Simulation summary

| crystal | symmetry | system | functional | remark | result |
|---|---|---|---|---|---|
| LiI | Fm-3m | - | r²SCAN+rVV10 | - | CBM effective mass 0.57 m0 |
| CrZrO4 | P1 | - | r²SCAN+U | - | second-order elastic constant C11 284 GPa; second-order elastic constant C12 156 GPa; second-order elastic constant C13 164 GPa; second-order elastic constant C22 322 GPa; second-order elastic constant C23 148 GPa; second-order elastic constant C33 315 GPa |
| LaMoN3 | R3c | - | r²SCAN | - | formation energy per atom -1.10 eV atom⁻¹ |
| Sr₂BiI | R3̄m | temperature: 900, bands: hse06, carriers: electrons, doping: 19 | r²SCAN's bands fitted to HSE06's (with spin-orbit coupling) | - | E_CBM − E_VBM of the bands used (HSE06+SOC) 1.03 eV |
| YCoAl5 | P4/mmm | - | r²SCAN | - | mean interband ε″ (800–2500 nm) 21 |
| LaCuMgFeO₆ | Pc | (010) slab, terminated by O over O and La, from the bulk band edges | HSE | - | surface electron affinity (EA) 5.33 eV |
| zinc-blende GaAs | F4̄3m | vacancy–Zn complex (v_As–Zn_Ga) | r²SCAN | v_As can rearrange into a lower defect | complex binding energy ((Zn_Ga-v_As)•• from Zn_Ga′ + v_As•••, energy cost of separating the pair) 1.16 eV; complex binding energy ((Zn_Ga-v_As)× from Zn_Ga′ + v_As•, energy cost of separating the pair) 0.70 eV |
| C₆H₈NNaO₅ | Ima2 | - | r²SCAN+rVV10 shifted to the HSE06 gap | - | n∞ 1.80; optical permittivity ε_opt 3.24; 589 nm refractive index 1.96; long-wavelength Δn 0.696; optical anisotropy Δn (589 nm) 1.027; energy at which direct absorption first reaches 1 per micrometre 2.88 eV |
| Hf₂Mn | P3̄m1 | - | r²SCAN | - | partial DOS of Hf 5d states at EF per eV and Hf atom 0.36; partial DOS of Mn 3d states at EF per eV and Mn atom 0.27 |
| NaTiO2 | C2/m | - | r²SCAN+U | - | pressure derivative of the band gap -25.2 meV/GPa; calculated slope of Eg versus the natural logarithm of volume 2.87 eV; calculated volume deformation potential of the minimum direct band gap 1.95 eV; log-log slope of magnetic moment versus volume 0.35; bulk modulus −V(∂P/∂V) 114 GPa |
| Ba₂YFeO₆ | Fm3̄m | - | r²SCAN+U | - | bulk modulus 142 GPa |
| KAg2SbSe4 | I-42m | -0.5% biaxial strain in the (100) plane | r²SCAN | without LO-TO splitting | maximum zone-center phonon frequency (no LO-TO splitting) 249 cm^-1 |
| CoGaCrO4 | P4122 | - | r²SCAN+U | - | 1D u_rms(Co) at 298 K 0.067 angstrom; 1D u_rms(Ga) at 298 K 0.061 angstrom; 1D u_rms(Cr) at 298 K 0.056 angstrom; 1D u_rms(O) at 298 K 0.067 angstrom |
| Lu₃U₂O₁₀ | C2/m | - | r²SCAN+U | - | convex hull distance ΔE_hull 18 meV/atom; density 10.55 g/cm^3 |
| Pt₃Ge₂ (100) [Pnma]/K₂PtS₂ (001) [Immm] interface | - | - | r²SCAN+rVV10 with HSE06 band edges | this method failed a lab check: a barrier's change between two metals on one substrate | electron injection barrier 0.774 eV; hole injection barrier 1.63 eV |
| Sc3Zr3RuTe2 | P-62m | - | r²SCAN | - | formation energy per atom -0.73 eV atom⁻¹ |